DFT results

[DFT-r2SCAN] YFe₆In₆ (Immm, No. 71): net magnetization = 1.2 μ_B/atom
[PET-OMat-S (machine-learned potential)] Hf₃B₂N (P3̄m1, No. 164): E_form = -1.0 eV per atom
[r2SCAN+U] PbMnF₄ (C2/c, No. 15): calculated bandgap energy = 3.3 eV
[LDA (VWN)] tungsten hemiboride (W₂B) (I4/mcm, No. 140): mean density of states in a window of roughly ±0.2 eV centred on EF = 0.593 states/eV per atom
[r2SCAN with HSE06 band edges] Sr₂TiO₃F₂ (P4/nmm, No. 129), S-on-F substitution, Wyckoff position 2c at (0.25, 0.25, 0.56), growth conditions giving the defect its lowest formation energy (remark: further charges may be stable): formation energy E_f of the defect with charge -1 for a Fermi level at the top of the valence band = 2.66 eV
[DFT-r2SCAN] spinel magnesium scandium sulfide, (111) surface plane, terminated by a half layer of Sc over Mg: specific surface energy = 0.9 J/m2
[DFT-r2SCAN] CaRh₃Sn₂ (P6mm, No. 183): cell volume per atom = 20 Å3/atom
[r2SCAN + spin-orbit coupling] FeNi₂Ir₃ (C2/m, No. 12): m_orb(Fe) for M ∥ b = 0.073 Bohr magnetons
[DFT-HSE06] In2SiI8 (C2/m): calculated bandgap energy = 1.9 eV
[r2SCAN+D3(BJ)-ATM] SrZnGe₂O₆ (R3̄, No. 148): ε(0) = 10
[DFT-r2SCAN] Bi₂Cu₂HfO₄Se₂ (I4/mmm, No. 139) (remark: has imaginary modes; without LO-TO splitting): highest-frequency Γ mode without LO–TO splitting = 607 cm^-1
[DFT-r2SCAN] BeZnGe₂As₄ (I4̄, No. 82), Be 1s core level, reference: beryllium, in space group 194: binding energy with respect to the top of the valence band = 111.86 eV, core-level ΔEb = 0.06 eV, initial-state CLS = 0.11 eV, final-state part of the XPS binding energy shift = -0.05 eV
[DFT-r2SCAN] Cr₃NiSb₄ (P3̄m1, No. 164): mean Cr Bader volume = 12.8 Å^3, mean Ni Bader volume = 13.7 Å^3, mean Sb Bader volume = 27.1 Å^3
[DFT-HSE06] copper iodate (Cu(IO₃)₂) (P2₁, No. 4): ion-clamped dielectric constant = 3.91, refractive index (RI) = 1.98, birefringence Δn = 0.197, reflectance R (hν < Eg) = 0.108, αel = 15.5 Å³ per formula unit [experiment: refractive index = 1.88 (α, single crystal, at 589 nm, least principal value)]
[DFT-r2SCAN] AgAlSeS (I2₁2₁2₁, No. 24), (101) surface plane, terminated by Se over Al, from the bulk band edges: E_vac − E_VBM = 6.2 eV
[DFT-r2SCAN] Zr₄O (R3̄, No. 148): resistivity–mean free path product along the worst axis = 55.6 ×10⁻¹⁶ Ω m²
[r2SCAN+rVV10] BaIn₂Bi₂ (P6₃/mmc, No. 194): cell volume per atom = 37 Å3/atom
[vdW-DF3-opt2] TaV₂Si₆ (C222, No. 21), +3% equibiaxial strain in (001): cell volume per atom = 14 Å3/atom
[DFT-PBEsol] Nb₂Se (C2/m, No. 12), (100) surface plane, thickness t = 13.9 Å: mean density of states in a window of roughly ±0.2 eV centred on EF = 0.528 states/eV per atom
[DFT-HSE06] Ag₇AuIn₂Sb (Cm, No. 8): mean density of states in a window of roughly ±0.4 eV centred on EF = 0.252 states/eV per atom
[r2SCAN+rVV10] Y2ZnBi4 (P-4m2): reflectivity at 450 nm = 54 %, reflectivity at 550 nm = 49 %, reflectivity at 633 nm = 50 %, reflectivity at 650 nm = 51 %
[r2SCAN+rVV10 with HSE06 band edges] BaAs2 (Pc), N on As's site, site 2a at 0.9 0.35 0.71, in the growth that favours it most: formation energy E_f of the defect with charge 0 for a Fermi level at the top of the valence band = 1.97 eV, formation energy E_f of the defect with charge -2 for a Fermi level at the top of the valence band = 3.96 eV
[r2SCAN+rVV10] Ba₆Sb₂N (Cmce, No. 64): magnitude of the N quadrupole coupling constant = 0.876 MHz, N NQR frequency ν_NQR (highest line) = 0.874 MHz
[r2SCAN + spin-orbit coupling] Ag₂HgSiTe₂Se₂ (C2, No. 5) (remark: The undoped crystal's own electrons and holes change the coefficient by 10 μV/K or more up to 10¹⁸ per cm³ at 600 K and up to 10¹⁹ at 900 K, and the second set's often at heavier doping and lower temperature too. Those values, of which some even have their sign reversed, hang on the gap, and on giving electrons and holes the same relaxation time. r2SCAN usually makes a gap too narrow. HSE06 gives these bands a gap of 0.88 eV): Seebeck coefficient along the maximum-conductivity direction at zero doping and T = 300 K = -296 uV/K, Seebeck coefficient along the maximum-conductivity direction at zero doping and T = 600 K = -251 uV/K, Seebeck coefficient along the maximum-conductivity direction at zero doping and T = 900 K = -222 uV/K, thermoelectric power of the undoped crystal along its second-best conducting axis at 300 K = -511 uV/K, thermoelectric power of the undoped crystal along its second-best conducting axis at 600 K = -277 uV/K, thermoelectric power of the undoped crystal along its second-best conducting axis at 900 K = -244 uV/K
[r2SCAN+rVV10] Sr₄N₂Te (Cmcm, No. 63): calculated lowest direct energy gap with spin–orbit effects = 0.78 eV
[DFT-r2SCAN] Ti₂CrIr₅ (Pbam, No. 55): cell volume per atom = 14 Å3/atom
[r2SCAN with HSE06 band edges] Cu₂HgSiSe₃S (Cm, No. 8), N-on-S substitution: acceptor ionization energy (-/0) = 0.05 eV, acceptor level (-/0) below Ec = 1.03 eV
[r2SCAN+rVV10] hexagonal Ti₃SiC₂ (0001)/cubic Ge (111) stack (remark: this method failed a lab check: work of separation): ideal work of separation = 3.32 J/m2
[r2SCAN+U shifted to the HSE06 gap] YVO₃ (Imma, No. 74): calculated offset of the absorption onset above the band gap = 0.13 eV, photon energy hν at the 10 per micron onset of direct absorption = 2.83 eV, α_direct at λ = 589 nm = 0.00 per μm, maximum theoretical PV efficiency for a 0.5-micrometer-thick absorber (direct absorption only) = 7.3 %
[r2SCAN+rVV10] C₆H₈Ag₅N₃O₁₁S₂ (C2/m, No. 12): 4d orbital population per Ag atom (occupied states) = 9.9, centre of gravity of the occupied Ag 4d states with respect to the top of the valence band = -2.20 eV, 2p orbital population per C atom (occupied states) = 2.7, centre of gravity of the occupied C 2p states with respect to the top of the valence band = -5.60 eV, 2p orbital population per O atom (occupied states) = 4.7, centre of gravity of the occupied O 2p states with respect to the top of the valence band = -4.44 eV
[DFT-r2SCAN] Ti₃Ta₂B₆ (Cmmm, No. 65): resistivity–mean free path product along the worst axis = 25.7 ×10⁻¹⁶ Ω m²
[r2SCAN+rVV10 with HSE06 band edges] trigonal SnS₂ (0001) grown on triclinic Te₃SeO₈ (001): valence band offset (film relative to the substrate) = -0.474 eV, conduction band offset (film relative to the substrate) = -2.11 eV